Compound & Symmetry & Theory & Result \\
\hline
beta-gallium nitride & - & DFT-LDA & cell volume 89.79 Å³; number of atoms in the cell 8 \\
rock-salt magnesium selenide & - & PBE+D2 & unit cell volume 163.5 Å³; number of atoms in the cell 8 \\
Ba$_5$PdAg & P2$_1$/m & r2SCAN meta-GGA & conventional cell volume 678.3 Å³; number of formula units Z 2 \\
La$_3$AgAl$_3$Ge$_2$ & P$\bar{6}$2m & HSE06 hybrid DFT & unit-cell volume 209.4 Å³; number of formula units Z 1 \\